Calculated properties

SmOF (R-3m), interstitial Sm
functional: HSE
remark: 4f levels left out
(0/-) acceptor level above the valence band: 5.48 eV
(0/-) acceptor level below the conduction band: 0.76 eV

Cd4Se3S (Pmn21), Se vacancy, site 2a at 0 0.16 0.62
functional: r2SCAN+rVV10 with HSE06 band edges
remark: further charges may be stable
(2+/0) transition level above the valence band: 0.95 eV
(2+/0) transition level below the conduction band: 0.77 eV

C (Fd-3m, #227), vacancy–Si defect pair (V_C–Si_C)
functional: HSE
(+/0) donor level above the valence band: 0.12 eV
(+/0) donor level below the conduction band: 5.19 eV
(0/-) acceptor level above the valence band: 1.43 eV
(0/-) acceptor level below the conduction band: 3.87 eV
(-/2-) double acceptor level above the valence band: 2.27 eV
(-/2-) double acceptor level below the conduction band: 3.04 eV

Ag2 S3 Te1 (Cc, #9), P replacing S, 4a position with (x, y, z) = (0.28, 0.13, 0.64)
functional: HSE
(2+/+) double donor level above the valence band: 0.09 eV
(2+/+) double donor level below the conduction band: 2.18 eV
(+/-) transition level above the valence band: 0.84 eV
(+/-) transition level below the conduction band: 1.43 eV

Al2 C1 S1 (P-4m2, #115), Al-site vacancy
functional: r2SCAN with HSE06 band edges
remark: further charges may be stable
(3+/2+) triple donor level above the valence band: 0.03 eV
(3+/2+) triple donor level below the conduction band: 1.16 eV
(2+/+) double donor level above the valence band: 0.34 eV
(2+/+) double donor level below the conduction band: 0.84 eV
(+/-) transition level above the valence band: 1.12 eV
(+/-) transition level below the conduction band: 0.06 eV

scheelite-type CaSeO4, F replacing O
functional: HSE
(+/0) donor level above the valence band: 2.65 eV
(+/0) donor level below the conduction band: 3.13 eV
(0/-) acceptor level above the valence band: 2.75 eV
(0/-) acceptor level below the conduction band: 3.02 eV

3R-CuScO2, H in an interstitial position
functional: HSE
(+/0) donor level above the valence band: 1.57 eV
(+/0) donor level below the conduction band: 2.03 eV
(0/-) acceptor level above the valence band: 2.03 eV
(0/-) acceptor level below the conduction band: 1.57 eV

Ga5P3Se3 (Pmm2), interstitial P
functional: HSE
(+/-) transition level above the valence band: 0.88 eV
(+/-) transition level below the conduction band: 0.71 eV

corundum (Al2O3), N–Ge defect pair (N_O–Ge_Al)
functional: HSE
(2+/+) double donor level above the valence band: 0.81 eV
(2+/+) double donor level below the conduction band: 7.29 eV
(+/0) donor level above the valence band: 1.96 eV
(+/0) donor level below the conduction band: 6.14 eV
(0/2-) transition level above the valence band: 6.42 eV
(0/2-) transition level below the conduction band: 1.68 eV

olivine-type Mg2SnS4, antisite Sn on the Mg sublattice, 4a position with (x, y, z) = (0, 0, 0)
functional: HSE
remark: further charges may be stable
(2+/+) double donor level above the valence band: 1.51 eV
(2+/+) double donor level below the conduction band: 1.73 eV
(+/0) donor level above the valence band: 1.66 eV
(+/0) donor level below the conduction band: 1.58 eV

m-HfO2, O–Si defect pair (O_i–Si_Hf)
functional: r²SCAN
(+/0) donor level above the valence band: 0.52 eV
(0/2-) transition level above the valence band: 1.60 eV

TlBiTe2 (R-3m), Pb on Bi's site
functional: r2SCAN+rVV10 with HSE06 band edges
(0/-) acceptor level above the valence band: 0.00 eV
(0/-) acceptor level below the conduction band: 0.67 eV

Mg3 O4 Zn1 (Cmmm, #65), Zn self-interstitial
functional: HSE
remark: further charges may be stable
(2+/+) double donor level above the valence band: 4.33 eV
(2+/+) double donor level below the conduction band: 0.95 eV

3C-SiC, P–B defect pair (P_Si–B_Si)
functional: r²SCAN
remark: at or just beyond a band edge in HSE06
(+/0) donor level above the valence band: -0.26 eV

ZnCN2 (I-42d), Al on Zn's site
functional: r2SCAN with HSE06 band edges
remark: further charges may be stable
(+/0) donor level above the valence band: 3.54 eV
(+/0) donor level below the conduction band: 1.36 eV
(-/3-) transition level above the valence band: 4.85 eV
(-/3-) transition level below the conduction band: 0.05 eV

HgCd2S3 (Cc), Ni on Cd's site, site 4a at 0.5 0.08 0.5
functional: r2SCAN+rVV10 with HSE06 band edges
(+/0) donor level above the valence band: 0.33 eV
(+/0) donor level below the conduction band: 1.20 eV